| Crystal | Method | Result |
|---|---|---|
| LiH(100) [Fm-3m]/BaSrTi2O6(110) [I4mm] [perovskite (100)] junction | r²SCAN+rVV10 | work of interfacial separation 1.51 J/m^2; shortest interatomic distance across the interface 1.96 Å; potential step due to the interface dipole -0.230 eV |
| CaF2(111) [Fm-3m]/MoS2(0001) [P6_3/mmc] junction | r²SCAN+rVV10 | work of interfacial separation 0.248 J/m^2; shortest interatomic distance across the interface 3.01 Å; potential step due to the interface dipole 0.133 eV |
| I41/a SrMoO4(112) on R-3m BaGeF6(10-10) | r²SCAN+rVV10 | work of interfacial separation 0.52 J/m^2; shortest interatomic distance across the interface 2.52 Å; potential step due to the interface dipole 0.29 eV |
| Pnma LaYO3(001) on Immm K2PtS2(011) | r²SCAN+rVV10 | work of interfacial separation 0.61 J/m^2; shortest interatomic distance across the interface 2.50 Å; potential step due to the interface dipole 0.89 eV |
| Cr(110)–VC(001) interface | r²SCAN+rVV10 | work of separation (WoS) 3.40 J/m^2; metal–substrate work of adhesion Wa (not exceeding 2σ_metal) 3.40 J/m^2; contact angle (CA) 85 deg; interfacial distance 1.52 Å |
| Sr2Ta2O7(010) [Cmcm]/LiF(100) [Fm-3m] junction | r²SCAN+rVV10 | work of interfacial separation 0.406 J/m^2; shortest interatomic distance across the interface 2.11 Å; potential step due to the interface dipole 0.713 eV |
| NaBr(100) [Fm-3m]/RbI(100) [Fm-3m] junction | r²SCAN+rVV10 | work of interfacial separation 0.181 J/m^2; shortest interatomic distance across the interface 3.26 Å; potential step due to the interface dipole 0.377 eV |
| P-4m2 AlInP2(100) [zincblende (110)] on Fm-3m PbS(100) | r²SCAN+rVV10 | work of interfacial separation 0.598 J/m^2; shortest interatomic distance across the interface 2.14 Å; potential step due to the interface dipole 1.11 eV |
| Os(0001)–Sc-terminated ScB2(11−21) interface | r²SCAN+rVV10 | work of separation (WoS) 3.13 J/m^2; metal–substrate work of adhesion Wa (not exceeding 2σ_metal) 3.13 J/m^2; contact angle (CA) 98 deg; interfacial distance 1.91 Å |
| R3m InSe(0001) on P-3m1 Mg3Sb2(10-11) | r²SCAN+rVV10 | work of interfacial separation 0.288 J/m^2; shortest interatomic distance across the interface 2.88 Å; potential step due to the interface dipole 0.203 eV |
| P42/nmc ZrO2(100) on P42/mnm GeO2(100) | r²SCAN+rVV10 | work of interfacial separation 0.58 J/m^2; shortest interatomic distance across the interface 2.48 Å; potential step due to the interface dipole 0.04 eV |
| BaSiO3(001) [P2_12_12_1]/Pb2O3(10-2) [P2_1/c] junction | r²SCAN+rVV10 | work of interfacial separation 0.60 J/m^2; shortest interatomic distance across the interface 2.35 Å; potential step due to the interface dipole -0.47 eV |
| CaF2(111) [Fm-3m]/Ag2SO4(001) [Fddd] junction | r²SCAN+rVV10 | work of interfacial separation 0.519 J/m^2; shortest interatomic distance across the interface 2.29 Å; potential step due to the interface dipole -0.305 eV |
| Ibam SiS2(010) on Cmcm Sr3Sn2O7(100), fit 2 | r²SCAN+rVV10 | work of interfacial separation 0.272 J/m^2; shortest interatomic distance across the interface 3.26 Å; potential step due to the interface dipole -0.152 eV |
| CoSi(111) [P2_13]/Hf2Ge(112) [I4/mcm] junction | r²SCAN+rVV10 | work of interfacial separation 4.06 J/m^2; shortest interatomic distance across the interface 2.21 Å; contact potential across the interface 1.36 eV |
| Ba2ZnBi2(010) [Ibam]/CuInS2(101) [I-42d] junction | r²SCAN+rVV10 | work of interfacial separation 0.917 J/m^2; shortest interatomic distance across the interface 2.63 Å; potential step due to the interface dipole -2.39 eV |